Calculated properties

Task: estimate the DFT-r2SCAN result for cubic TaMnFeCo [F-43m, no. 216].
Answer: plasma frequency 3.56 eV, rms Fermi velocity 3.81 ×10⁵ m/s, resistivity times mean free path 16.5 ×10⁻¹⁶ Ω m² and spin polarisation of current 80 %

Task: estimate the MACE-MPA-0 (machine-learned potential) result for trigonal RbPtO6I [P312, no. 149].
Answer: elastic constant C44 11.92 GPa, Poisson's ratio (Hill average) 0.302, longitudinal speed of sound in a polycrystal 3.647 km/s, transverse speed of sound in a polycrystal 1.944 km/s and elastic Debye temperature 250.2 K

Task: estimate the r2SCAN with spin–orbit coupling result for p-type conduction in rhombohedral BiSiSe3 [R-3, no. 148] (remark: The undoped crystal's own electrons and holes change the coefficient by 10 μV/K or more up to 10¹⁸ per cm³ at 600 K and up to 10¹⁹ at 900 K, and the second set's often at heavier doping and lower temperature too. Those values hang on the gap, and on giving electrons and holes the same relaxation time. r2SCAN usually makes a gap too narrow. HSE06 gives these bands a gap of 0.72 eV).
Answer: Seebeck coefficient at 900 K (doping 1e+18 per cm³) 103 μV/K, Seebeck coefficient at 900 K (doping 1e+19 per cm³) 358 μV/K, Seebeck coefficient at 900 K (doping 1e+20 per cm³) 206 μV/K and Seebeck coefficient at 900 K (doping 1e+21 per cm³) 79 μV/K

Q: What does DFT-r2SCAN give for monoclinic Ca3NiZn3 [C2/m, no. 12]?
A: The elastic constant (C11) is 53.1 GPa, the elastic constant (C12) is 33.1 GPa, the elastic constant (C13) is 27.9 GPa, the elastic constant (C22) is 52.6 GPa, the elastic constant (C23) is 39.9 GPa and the elastic constant (C33) is 72.9 GPa.

Q: What does PBE0 give for a nearest-neighbor F(i)–Mo(In) pair in bixbyite In2O3 [Ia-3, no. 206] (remark: F_i can rearrange into a lower defect)?
A: The binding energy (positive if they attract) (Mo_In(+2) + F_i(-1) → Mo_In–F_i(+1)) is 0.96 eV and the binding energy (positive if they attract) (Mo_In(+1) + F_i(-1) → Mo_In–F_i(0)) is 0.71 eV.

Q: What does r2SCAN with HSE06 band edges give for N on O's site in Cu2ScInO4 [P-3m1] (site 2d at 1/3 2/3 0.41, in the growth that favours it most) (remark: further charges may be stable)?
A: The formation energy with Fermi level in mid gap is 3.33 eV.

Task: estimate the MACE-MPA-0 (machine-learned potential) result for rhombohedral Mg2BiSbO6 [R-3, no. 148].
Answer: bulk modulus 139 GPa

Q: What does r2SCAN+D3(BJ) give for monoclinic InAl2SeS2 [C2/m, no. 12]?
A: The electron effective mass is 0.56 m_e.

Q: What does r2SCAN with HSE06 band edges give for a Ga(Ge) center in monoclinic Ge7Si9 [Pm, no. 6] (1a site, fractional coordinates 0.63, 0, 0.63, growth limit where the defect forms most readily)?
A: The formation energy with Fermi level in mid gap is 0.09 eV.

Q: What does DFT-r2SCAN give for tetragonal Y3NbPd12 [P4/mmm, no. 123]?
A: The interband ε2 (3 eV) is 27 and the interband ε2 (5 eV) is 9.3.

Q: What does DFT-r2SCAN give for tetragonal Zr5AuZn4 [P4/mmm, no. 123]?
A: The plasma frequency is 2.43 eV, the rms Fermi velocity is 3.44 ×10⁵ m/s, the resistivity times mean free path is 30.4 ×10⁻¹⁶ Ω m², the lowest plasma frequency is 1.47 eV, the highest plasma frequency is 2.79 eV and the resistivity times mean free path along best axis is 23.6 ×10⁻¹⁶ Ω m².

Q: What does r2SCAN with spin–orbit coupling give for electrons in RhSbAs [P21/c] (remark: The undoped crystal's own electrons and holes change the coefficient by 10 μV/K or more up to 10¹⁹ per cm³ at 600 K and up to 10²⁰ at 900 K, and the second set's often at heavier doping and lower temperature too. Those values, of which some even have their sign reversed, hang on the gap, and on giving electrons and holes the same relaxation time. r2SCAN usually makes a gap too narrow. HSE06 gives these bands a gap of 0.59 eV)?
A: The Seebeck coefficient at 600 K (doping 1e+18 per cm³) is -50 μV/K, the Seebeck coefficient at 600 K (doping 1e+19 per cm³) is -362 μV/K, the Seebeck coefficient at 600 K (doping 1e+20 per cm³) is -243 μV/K and the Seebeck coefficient at 600 K (doping 1e+21 per cm³) is -117 μV/K.

Task: estimate the DFT-r2SCAN result for the (100) surface of Lu2MgSe4 [Fd-3m].
Answer: surface energy 0.6 J/m2

Task: estimate the DFT-HSE06 result for NaNbO2 [P63/mmc].
Answer: theoretical least direct gap 2.42 eV

Q: What does DFT-r2SCAN give for TiRhPt2 [P4/mmm] (remark: metallic, and in good metals electrons carry most of the heat)?
A: The bulk over shear modulus is 1.94, the longitudinal sound speed is 5.35 km/s, the transverse sound speed is 2.96 km/s, the mean sound speed is 3.30 km/s, the Debye temperature is 402 K and the minimum lattice thermal conductivity is 1.0 W/(m K).

Task: estimate the DFT-r2SCAN result for trigonal Y2Si [P-31m, no. 162] (remark: the magnetic order is undecided).
Answer: largest atomic moment 0.26 μB, magnetisation 0.04 T, size of the spin polarisation at Fermi level 17 % and lead of parallel spins over the best other order 0.0 meV per magnetic atom

Q: What does DFT-r2SCAN give for tetragonal SrCaMg2F8 [I-4, no. 82]?
A: The electron mass (in the ab plane) is 0.55 m_e and the electron mass (along c) is 0.56 m_e.

Q: What does DFT-PBEsol give for tetragonal RbMg4Bi3 [P4/mmm, no. 123] (remark: doubtful: two programs disagree under PBEsol)?
A: The volume is 32 Å³/atom.

Task: estimate the DFT-r2SCAN result for monoclinic RbUO3Cl [P21/m, no. 11].
Answer: formation energy -2.9 eV/atom

Q: What does DFT-r2SCAN give for Cd2SiF8 [C2/m]?
A: The electron mass (at 20° from the normal to the ab plane) is 0.51 m_e, the electron mass (at 4° from [10−1]) is 0.52 m_e and the electron mass (along b) is 0.57 m_e.

Q: What does r2SCAN+rVV10 give for cubic Rb2LiCmI6 [Fm-3m, no. 225]?
A: The volume is 42 Å³/atom.

Task: estimate the r2SCAN with HSE06 band edges result for the NiP–Si(100) interface (remark: this method failed its lab check).
Answer: electron barrier 0.55 eV and hole barrier 0.57 eV

Q: What does DFT-r2SCAN give for cubic Mg3Ag2Al [Fd-3m, no. 227]?
A: The mean Bader basin volume (Mg) is 8.7 Å³, the mean Bader basin volume (Ag) is 36.9 Å³ and the mean Bader basin volume (Al) is 14.0 Å³.

Q: What does r2SCAN+rVV10 give for tetragonal AgZn2GaS4 [I-42m, no. 121]?
A: The density is 4.48 g/cm³, the energy above competing phases is 9 meV/atom and the cohesive energy is 3.52 eV/atom.

Q: What does OFR2 give for tetragonal V2Cu2AlIn [P4mm, no. 99] (1/1 superlattice) (remark: doubtful: it includes the strain energy of another functional's geometry)?
A: The formation energy is -0.1 eV/atom.

Task: estimate the r2SCAN+rVV10 with HSE06 band edges result for PbI2 on GeBi2Te4 (remark: this method failed a lab check: barrier for holes).
Answer: hole barrier from the lower sheet into the upper 1.453 eV

Q: What does DFT-r2SCAN give for orthorhombic Sc3IrGa2AlGe2 [Amm2, no. 38]?
A: The states at Fermi level with spin-orbit coupling is 0.26 per eV per atom.

Q: What does DFT-HSE06 give for orthorhombic TaMo6Cr [Cmmm, no. 65]?
A: The elastic Debye temperature is 448.1 K.

Q: What does DFT-r2SCAN give for cubic Laves phase PuIr2?
A: The plasma frequency is 1.74 eV, the rms Fermi velocity is 1.40 ×10⁵ m/s and the resistivity times mean free path is 25.9 ×10⁻¹⁶ Ω m².

Q: What does DFT-r2SCAN give for rhombohedral AgAu12Al6 [R-3, no. 148]?
A: The plasma frequency is 4.64 eV, the rms Fermi velocity is 7.14 ×10⁵ m/s, the resistivity times mean free path is 17.4 ×10⁻¹⁶ Ω m², the lowest plasma frequency is 4.57 eV, the highest plasma frequency is 4.76 eV and the resistivity times mean free path along best axis is 16.1 ×10⁻¹⁶ Ω m².

Task: estimate the DFT-r2SCAN result for Mg3Ag2Al4 [C2/m].
Answer: states at the Fermi level 0.28 per eV per atom

Task: estimate the r2SCAN+U+rVV10 result for monoclinic MnHClF2 [P21/m, no. 11].
Answer: volume 13 Å³/atom